First-principles data

C54-TiSi2 | PET-OMAD-S (machine-learned potential) | unit cell volume 330.9 Å³ | number of formula units Z 8
rhombohedral BaTaN2 (R-3m) | HISS | unit cell volume (hexagonal axes, 12 atoms) 170.3 Å³
cubic Sc3SiC (Pm-3m) | r2SCAN | conventional cell volume 86.30 Å³ | number of atoms in the cell 5
hexagonal Co2Be6B (P-62m) | r2SCAN | cell volume V 74.07 Å³ | number of atoms in the cell 9
ZrTiSi2 (Pmn21) | PBEsol | volume of the conventional unit cell (8 atoms) 127.4 Å³
rhombohedral RbPt2Se3 (R-3m) | PBE | cell volume V (hexagonal axes, Z = 6) 1020 Å³
tetragonal RbK2ReO4 (I-4) | r2SCAN | conventional cell volume 309.5 Å³ | number of atoms in the cell 16
monoclinic Y8Si7CO28 (Cm) | r2SCAN0 | cell volume (88 atoms) 1107 Å³ | volume per atom 12.58 Å³
orthorhombic TiSnSb (Fddd) | r2SCAN | unit cell volume (48 atoms) 1047 Å³
V3B2 (P4/mbm) | PBE | unit cell volume (Z = 2) 98.77 Å³
tetragonal CaScSb (P4/nmm) | PET-OMat-S (machine-learned potential) | unit cell volume (Z = 2) 165.9 Å³ | volume per atom 27.65 Å³
cubic MoNb (Fd-3m) | PBEsol | unit cell volume (Z = 8) 259.8 Å³
monoclinic Al3BN2Sb2 (Cm) | r2SCAN | unit-cell volume 255.6 Å³ | number of formula units Z 2
trigonal TaNbCN (P-3m1) | GAM | volume of the conventional unit cell (Z = 2) 89.76 Å³ | volume per atom 11.22 Å³
tetragonal Cd4ZnS5 (I-4m2) | r2SCAN | unit cell volume 482.5 Å³ | number of atoms in the cell 20 | volume per atom 24.12 Å³
PbGeSi16C2 (Cm) | PBEsol (remark: doubtful: the cells may differ in a second way, such as a distortion that only some of them made, so their differences needn't come from the stated change) | conventional cell volume 763.0 Å³ | number of atoms in the cell 40